| Formula | Symmetry | System | Functional | Theoretical band gap [eV] | experiment |
|---|---|---|---|---|---|
| CuAg | I41/amd | - | PBEsol | 0.00 | - |
| Lu6P3TeSe2 | C2/m | - | HSE06 | 0.00 | - |
| TiIrSi | Pnma | - | HSE12 | 0.00 | - |
| Al3TiN4 | Pm-3m | - | HSE06 | 0.00 | - |
| LaPd2PtP | P4/nmm | - | HSE06 | 0.00 | - |
| CoPd | P4/mmm | - | r2SCAN | 0.00 | Pd0.5Co0.5 (alloy): band gap = 0 eV (metallic, no gap) |
| BaSr3In3 | R-3m | - | r2SCAN | 0.00 | - |
| Li4Ba3Bi4 | Immm | - | r2SCAN+rVV10 | 0.00 | - |
| Ba2NF | R-3m | under 8 GPa | BEEF-vdW | 0.90 | - |
| CaSe (calcium selenide) | P63/mmc | - | B1WC | 3.14 | CaSe (NaCl structure, Fm-3m): band gap = 3.85 eV (2 K, indirect, X-Gamma) |
| Cu2CdGeSSe3 (010) surface | Cm | film thickness 8.0 Å | HSEsol | 1.94 | - |
| Sc2Si4O11 | P-1 | - | HSE06+D3(BJ) | 6.00 | - |
| Ag2CuAl3 | Cmmm | on the lattice of Ru2CuAl3 | r2SCAN | 0.00 | - |
| PbBiS2Br | P21/m | - | HSE06 | 1.88 | - |
| Hf3PtS8 | P2/m | - | HSE12 | 2.10 | - |
| calcium metasilicate-walstromite | - | - | r2SCAN | 5.55 | - |
| MnPtTiO6 | P-31c | - | HSE06 | 2.07 | - |
| LiAsO2 (lithium metaarsenite) | P21/c | - | r2SCAN+rVV10 | 4.13 | - |
| W2Al (11-20) surface | P-3m1 | film thickness 13.3 Å | r2SCAN+SOC | 0.00 | - |
| Ta5W2 | C2/m | -1.5% biaxial strain in the (001) plane, other dimensions held | PBEsol | 0.00 | - |
| Zr5Pb3 | P63/mcm | - | r2SCAN | 0.00 | band gap = 0 eV (D8_8, a metal, no gap) |
| PtS (platinum(II) sulfide) | P42/mmc | - | HSEsol | 1.65 | optical gap = 0.8 eV (298 K) |
| MgAl6O10 | Cm | - | HSE06 | 4.81 | - |
| CaBi2O4 | C2/m | - | DD-r2SCANH with spin-orbit coupling | 3.48 | - |
| Nb1.25Mo0.75O5 | C2/c | random alloy | HSE06 | 0.92 | - |
| cubic perovskite rubidium magnesium fluoride | - | - | HSE06 | 9.61 | - |
| MoS1.256O0.744 | R3m | randomly mixed alloy | HSE06 | 1.42 | - |
| LiCuGa2Se4 | I-42m | -0.5% uniaxial strain along [100] | PBEsol | 0.52 | - |
| Eu(OH)2·H2O | P21/m | - | HSE06 | 1.74 | - |
| V2O5 | C2 | - | HSE06 | 2.41 | V2O5 (Pmmn): band gap = 2.35 eV |
| Ni4Au | R-3m | under 4 GPa | MS1 | 0.00 | - |
| LiCdCl3 | Cmc21 | on the lattice of LiZnCl3 | HSE06+D3(BJ) | 4.77 | - |